First-principles data

At the r2SCAN meta-GGA level, Ag2CdPdF6 in C2/m shows a theoretical band gap of 1.49 eV.